Calculated properties

KRbNaHoF6 (P42/mmc); GGA-PBEsol; cell volume V 344.5 Å³; number of formula units Z 2
TiCr3Al2 (#123); r²SCAN (remark: doubtful); cell volume V 86.28 Å³; number of formula units Z 1; volume per atom 14.38 Å³
rock salt CrN; r2SCAN-L; cell volume V (8 atoms) 71.12 Å³
Au3SbSe4 (#2); r2SCAN+rVV10; cell volume V 378.4 Å³; number of atoms in the cell 16
Si5GeP6 (#8); r2SCAN+D3(BJ); cell volume V 491.5 Å³; number of formula units Z 2
ZnCdIn4O8 (#216); GGA-PBE; cell volume V (56 atoms) 772.1 Å³; volume per atom 13.79 Å³
Zr2Ta4Zn3C3 (#15); r²SCAN; cell volume V 712.8 Å³; number of formula units Z 4; volume per atom 14.85 Å³
NiPd4 (I4/mmm); r²SCAN; cell volume V (Z = 2) 141.6 Å³; volume per atom 14.16 Å³
SnSi2GeO8 (#1); AM05; cell volume V 197.2 Å³; number of atoms in the cell 12; volume per atom 16.43 Å³
Mn2GeSiAs4 (I-4); SevenNet-l3i5 (machine-learned potential) (remark: not the ground state); cell volume V (16 atoms) 378.9 Å³
Ba3MnSe4 (#217); r²SCAN; cell volume V 484.0 Å³; number of atoms in the cell 16
GeSi3 (#11); CHGNet 0.3.0 (machine-learned potential); cell volume V (8 atoms) 170.2 Å³
Tl2Sn2S5 (#15); r2SCAN+rVV10; cell volume V (Z = 4) 934.6 Å³; volume per atom 25.96 Å³
PtO2F2 (#2); r2SCAN+rVV10; cell volume V 124.8 Å³; number of formula units Z 2
NaGe3P3 (#26); r²SCAN; cell volume V 318.8 Å³; number of formula units Z 2
nitronium nitrate (N2O5) (#194); r2SCAN+rVV10; cell volume V 158.3 Å³; number of formula units Z 2; volume per atom 11.31 Å³
MgSO4 (#31); LDA; cell volume V (12 atoms) 123.2 Å³
Mg4TeS3 (Cm); SCAN+rVV10; cell volume V (16 atoms) 396.1 Å³
Mg3ZnSe4 (I-42m); MS-B86bl; cell volume V (16 atoms) 416.9 Å³
Hg4SiTe6 (#198); r2SCAN+rVV10; cell volume V 1459 Å³; number of atoms in the cell 44
FeCo4Pt5 (Pmmm); EAM (force field); cell volume V (10 atoms) 128.7 Å³
TiVGaN (#186); r²SCAN; cell volume V 98.32 Å³; number of atoms in the cell 8
Ga3B3N5As (#156); PBE+D3(BJ); cell volume V (Z = 1) 119.4 Å³
Ta4GeC2P (#187); GGA-PBEsol; cell volume V 108.7 Å³; number of formula units Z 1